Calculated properties

Task: estimate the r2SCAN result for Ta<sub>10</sub>W intermetallic (C2/m).
Answer: interband ε2 (0.5 eV) 58, interband ε2 (0.75 eV) 19, interband ε2 (1 eV) 9.9, interband ε2 (1.25 eV) 8.1, interband ε2 (1.5 eV) 7.6 and interband ε2 (2 eV) 8.3

Q: What does r2SCAN+rVV10 give for VS<sub>2</sub>Br<sub>2</sub> (C2/m)?
A: The electron mass (along [10−1]) is 3.1 m_e, the electron mass (at 4° from [101]) is 7.4 m_e and the electron mass (along b) is 8.6 m_e.

Q: What does r2SCAN give for gold copper aluminum telluride (Au<sub>2</sub>CuAlTe<sub>4</sub>) (Fmm2)?
A: The volume is 28.6 Å³ per atom.

Q: What does HSE06 give for a vacancy of Be next to a vacancy of Be in wurtzite BeO (P63mc) (remark: v_Be–v_Be(-4) may not be converged; v_Be–v_Be can rearrange into a lower defect)?
A: The binding energy (positive if they attract) (Fermi level at mid-gap) is -2.27 eV and the binding energy (positive if they attract) (Fermi level at the conduction band's bottom) is -2.27 eV.

Q: What does r2SCAN+U give for triclinic Rb7SmFe6O2(PO4)8 (P-1, #2)?
A: The bulk over shear modulus is 2.06, the longitudinal sound speed is 4.76 km/s, the transverse sound speed is 2.58 km/s, the mean sound speed is 2.88 km/s, the Debye temperature is 349 K and the minimum lattice thermal conductivity is 0.91 W/(m K).

Q: What does HSE06+BSE give for barium cadmium fluoride (Ba<sub>2</sub>CdF<sub>6</sub>) (I4/mmm)?
A: The binding energy of the lowest direct exciton is 1.246 eV, the energy of the lowest bright exciton is 5.885 eV and the refractive index at 589 nm with excitons is 1.633.

Task: estimate the r2SCAN result for ordered TiPdIn<sub>0.5</sub>Ga<sub>0.5</sub> (P-6m2).
Answer: states at the Fermi level per eV per atom of its element (Ti 3d) 1.09, states at the Fermi level per eV per atom of its element (Pd 4d) 0.21, states at the Fermi level per eV per atom of its element (In 5s) 0.020, states at the Fermi level per eV per atom of its element (In 5p) 0.30, states at the Fermi level per eV per atom of its element (Ga 4s) 0.031 and states at the Fermi level per eV per atom of its element (Ga 4p) 0.25

Q: What does r2SCAN give for Ba<sub>6</sub>Sr<sub>2</sub>Ag intermetallic (P-6m2)?
A: The nearest neighbours (Ba–Ag) is 3.38 Å, the nearest neighbours (Ba–Ba) is 4.05 Å and the nearest neighbours (Ba–Sr) is 4.39 Å.

Q: What does r2SCAN give for holmium boride (HoB<sub>12</sub>) (Fm-3m)?
A: The energy of formation is -0.28 eV per atom.

Q: What does r2SCAN+rVV10 give for CsAgPaSe4 (P21/m)?
A: The states at Fermi level with spin-orbit coupling is 0.13 per eV per atom.

Q: What does r2SCAN give for Ca<sub>17</sub>AgMo<sub>5</sub>TcO<sub>36</sub> (P1)?
A: The density is 3.90 g/cm³, the energy above competing phases is 14 meV/atom and the cohesive energy is 5.69 eV/atom.

Task: estimate the r2SCAN result for Mg2ZnO3 (Cmc21).
Answer: elastic constant (C11) 204 GPa, elastic constant (C12) 111 GPa, elastic constant (C13) 100 GPa, elastic constant (C22) 203 GPa, elastic constant (C23) 100 GPa and elastic constant (C33) 172 GPa